Simulation summary

Ir3Ti2Mg in P4/mmm, tetragonal by BEEF-vdW => conventional cell volume (6 atoms) 92.12 Å³
Ag2Mg2Ba in I4/mmm, tetragonal by PBEsol => cell volume V 255.9 Å³, number of atoms in the cell 10
Ga2Fe3Cu3Se8 in P-4, tetragonal by r2SCAN => volume of the conventional unit cell 349.3 Å³, number of formula units Z 1
Al3Ga3As5Sb in P3m1, trigonal by GFN1-xTB (tight binding) => conventional cell volume (12 atoms) 282.5 Å³, volume per atom 23.54 Å³
YAsO4 in P4/nbm, tetragonal by r2SCAN => volume of the unit cell (Z = 2) 139.3 Å³
InScSi2O7 in C2, monoclinic by LDA => volume of the conventional unit cell 251.9 Å³, number of formula units Z 2
InCuCaTe3 in P1, triclinic by r²SCAN+rVV10 => unit cell volume 181.3 Å³, number of formula units Z 1
Al2InYO6 in R32, rhombohedral by MACE-MPA-0 (machine-learned potential) => conventional cell volume (hexagonal axes) 311.4 Å³, number of atoms in the cell 30
TaAg3SSe3 in R3m, rhombohedral by r2SCAN => unit-cell volume (hexagonal axes, Z = 3) 710.8 Å³
PbZnO2 in P4mm, tetragonal by rVV10 => unit cell volume (4 atoms) 65.80 Å³
Ba8As5Se in I-4, tetragonal by r²SCAN+rVV10 => unit cell volume (Z = 2) 973.0 Å³, volume per atom 34.75 Å³
Cs2KIrBr6 in Fm-3m by PBEsol => unit cell volume (Z = 4) 1359 Å³, volume per atom 33.98 Å³
RuNaRbO3 in Cmcm, orthorhombic by r2SCAN => cell volume V (Z = 4) 369.1 Å³
NaScSe2O6 in P-3, trigonal by r²SCAN+rVV10 => conventional cell volume (10 atoms) 152.1 Å³
In5Hf3 in Cmmm, orthorhombic by PBEsol => volume of the unit cell 338.9 Å³, number of atoms in the cell 16
Ni5Mn in Cmmm, orthorhombic by MEAM (force field) => unit cell volume 134.0 Å³, number of formula units Z 2
LiNaCsP in R3m, rhombohedral by PET-OMAD-S+D3(BJ) (machine-learned potential) => volume of the conventional unit cell (hexagonal axes) 325.8 Å³, number of formula units Z 3
AlB3N4 in Pmm2 by SevenNet-0+D3(BJ) (machine-learned potential) (remark: doubtful: it relaxed to a cell whose proportions differ from the given one's by over 8%) => unit cell volume 73.96 Å³, number of formula units Z 1
PtSTe in F-43m by HSE06 => unit-cell volume (48 atoms) 1200 Å³
YAuSn in P63mc by r²SCAN+rVV10 => volume of the conventional unit cell 139.1 Å³, number of formula units Z 2
Cs4TiTe4 in P-421c by PBE => volume of the conventional unit cell 940.1 Å³, number of formula units Z 2
rock-salt GaN in Fm-3m by PBEsol => unit cell volume 75.29 Å³, number of atoms in the cell 8
Ga2Ni5Mn in Fmmm, orthorhombic by PBEsol => volume of the conventional unit cell 362.9 Å³, number of formula units Z 4
GeTe in P213, cubic by r2SCAN => unit cell volume (8 atoms) 227.6 Å³
ordered Sn0.5Ge0.3Si0.2 in Imm2, orthorhombic by PET-MAD-S 1.6 (machine-learned potential) => conventional cell volume 565.2 Å³, number of atoms in the cell 20
Mn7Ba24GeO40 in I-4m2, tetragonal by r²SCAN+U => unit cell volume 2494 Å³, number of atoms in the cell 144
Cd2SeTe in P-4m2, tetragonal by r2SCAN => cell volume V 127.9 Å³, number of formula units Z 1, volume per atom 31.99 Å³
SeO2 in P41212 by SevenNet-0 (machine-learned potential) => conventional cell volume (Z = 4) 195.5 Å³
Cu3Rh4Ge in I4/mmm, tetragonal by r2SCAN => conventional cell volume (Z = 2) 206.6 Å³
GeSi5C6 in P3m1, trigonal by PET-OMat-S (machine-learned potential) => unit cell volume 129.1 Å³, number of atoms in the cell 12, volume per atom 10.76 Å³
ZrThCl8 in I-4, tetragonal by r²SCAN+rVV10 => unit cell volume (20 atoms) 486.8 Å³, volume per atom 24.34 Å³
ZrSe2 in P-3m1, trigonal by CHGNet 0.3.0+D3(BJ) (machine-learned potential) => unit cell volume 75.41 Å³, number of atoms in the cell 3